r2SCAN predicts that monoclinic Gd2MoO6 has a mean linear thermal expansion (100 K) of 5.4 ppm/K, a mean linear thermal expansion (200 K) of 8.7 ppm/K, a mean linear thermal expansion (300 K) of 9.9 ppm/K, a mean linear thermal expansion (400 K) of 10.5 ppm/K, a mean linear thermal expansion (500 K) of 10.8 ppm/K and a mean linear thermal expansion (700 K) of 11.1 ppm/K.
r2SCAN predicts that GaAlP2 in R3m has a mean linear thermal expansion (1000 K) of 5.6 ppm/K and a mean linear thermal expansion (1300 K) of 5.7 ppm/K.
r2SCAN predicts that TiTa2C3 in Immm has a mean linear thermal expansion (1000 K) of 7.5 ppm/K and a mean linear thermal expansion (1300 K) of 7.6 ppm/K.